[DFT (PBEsol)] BiSbS2O6F2 (Pm) (remark: doubtful): lattice parameter β (conventional cell) = 90.75 °